Calculated properties

Task: estimate the r2SCAN shifted to the HSE06 gap result for KAg3O2 (space group Ibam).
Answer: refractive index at 589 nm (along a) 2.36, refractive index at 589 nm (along b) 2.41 and refractive index at 589 nm (along c) 2.49

Task: estimate the r2SCAN shifted to the HSE06 gap result for Bi2SnO5 (space group Pnma).
Answer: refractive index at 589 nm (along a) 2.29, refractive index at 589 nm (along b) 2.48 and refractive index at 589 nm (along c) 2.32

Q: What does r2SCAN shifted to the HSE06 gap give for ThZnPN (space group R-3m)?
A: The refractive index at 589 nm (across c) is 3.41 and the refractive index at 589 nm (along c) is 3.61.

Q: What does r2SCAN+rVV10 shifted to the HSE06 gap give for Sr2BiGaTe5 (space group Cmc2_1)?
A: The refractive index at 589 nm (along a) is 4.09, the refractive index at 589 nm (along b) is 3.70 and the refractive index at 589 nm (along c) is 3.71.

Task: estimate the r2SCAN shifted to the HSE06 gap result for Na3In3TeS8 (space group R-3m).
Answer: refractive index at 589 nm (across c) 3.13 and refractive index at 589 nm (along c) 2.73

Task: estimate the r2SCAN shifted to the HSE06 gap result for MgSe2 (space group R-3m).
Answer: refractive index at 589 nm (across c) 2.01 and refractive index at 589 nm (along c) 3.69

Q: What does r2SCAN shifted to the HSE06 gap give for BaBiTaO6 (space group P-31c)?
A: The refractive index at 589 nm (across c) is 2.18 and the refractive index at 589 nm (along c) is 1.95.

Q: What does r2SCAN+U shifted to the HSE06 gap give for GaCrSbO6 (space group P42nm)?
A: The refractive index at 589 nm (across c) is 2.44 and the refractive index at 589 nm (along c) is 2.50.

Task: estimate the r2SCAN+rVV10 shifted to the HSE06 gap result for RbVCl6 (space group C2/m).
Answer: refractive index at 589 nm (along a) 3.01, refractive index at 589 nm (perpendicular to the ab plane) 3.01 and refractive index at 589 nm (along b) 3.22

Task: estimate the r2SCAN+rVV10 shifted to the HSE06 gap result for K4La3ScS8 (space group R-3m).
Answer: refractive index at 589 nm (across c) 2.35 and refractive index at 589 nm (along c) 2.18

Task: estimate the r2SCAN+U shifted to the HSE06 gap result for AgMgCo2F8 (space group Amm2).
Answer: refractive index at 589 nm (along a) 1.48, refractive index at 589 nm (along b) 0.90 and refractive index at 589 nm (along c) 1.42

Q: What does r2SCAN+rVV10 shifted to the HSE06 gap give for Li2ScBr5 (space group Cm)?
A: The refractive index at 589 nm (along b) is 1.73, the refractive index at 589 nm (nearly perpendicular to the ab plane) is 1.75 and the refractive index at 589 nm (at 6° from a) is 1.78.

Q: What does r2SCAN+U shifted to the HSE06 gap give for tetragonal calcium manganese oxide?
A: The refractive index at 589 nm (across c) is 3.01 and the refractive index at 589 nm (along c) is 2.88.

Task: estimate the r2SCAN+rVV10 shifted to the HSE06 gap result for Tl2ErYSe4 (space group P2/m).
Answer: refractive index at 589 nm (along b) 2.91, refractive index at 589 nm (along a) 2.91 and refractive index at 589 nm (perpendicular to the ab plane) 3.05

Q: What does r2SCAN+U shifted to the HSE06 gap give for Ca2Fe7O11 (space group C2/m)?
A: The refractive index at 589 nm (at 10° from c) is 2.38, the refractive index at 589 nm (nearly perpendicular to the bc plane) is 2.46 and the refractive index at 589 nm (along b) is 2.55.

Q: What does r2SCAN shifted to the HSE06 gap give for K3Mg2NpS6 (space group C2/m)?
A: The refractive index at 589 nm (perpendicular to the ab plane) is 2.27, the refractive index at 589 nm (at 21° from a) is 2.46 and the refractive index at 589 nm (at 21° from b) is 2.58.

Q: What does r²SCAN give for Cs2GeClBr3 (space group Immm)?
A: The refractive index at 589 nm is 2.214 and the refractive index at 193 nm is 1.561.

Task: estimate the r2SCAN+rVV10 shifted to the HSE06 gap result for CuAlCl5 (space group C2/c).
Answer: refractive index at 589 nm (along b) 1.76, refractive index at 589 nm (at 19° from a) 2.24 and refractive index at 589 nm (at 10° from c) 2.33

Q: What does r2SCAN+rVV10 shifted to the HSE06 gap give for BaSn2I6 (space group R-3m)?
A: The refractive index at 589 nm (across c) is 2.61 and the refractive index at 589 nm (along c) is 2.47.

Q: What does r2SCAN+rVV10 shifted to the HSE06 gap give for lanthanum diselenide (LaSe2) (space group Pma2)?
A: The refractive index at 589 nm (along a) is 3.86, the refractive index at 589 nm (along b) is 3.64 and the refractive index at 589 nm (along c) is 3.08.

Task: estimate the r2SCAN shifted to the HSE06 gap result for BeZnSi2P4 (space group I-4).
Answer: refractive index at 589 nm (across c) 3.22 and refractive index at 589 nm (along c) 3.25

Q: What does r2SCAN+rVV10 shifted to the HSE06 gap give for Fr2Tl3Cl5 (space group C2/m)?
A: The refractive index at 589 nm (along b) is 1.89, the refractive index at 589 nm (nearly perpendicular to the ab plane) is 1.93 and the refractive index at 589 nm (at 8° from a) is 1.94.

Task: estimate the r2SCAN+rVV10 shifted to the HSE06 gap result for RbEuSb (space group P4/nmm).
Answer: refractive index at 589 nm (across c) 1.97 and refractive index at 589 nm (along c) 2.37

Task: estimate the r2SCAN+rVV10 shifted to the HSE06 gap result for CdSn2S3 (space group Imm2).
Answer: refractive index at 589 nm (along a) 3.57, refractive index at 589 nm (along b) 3.90 and refractive index at 589 nm (along c) 3.71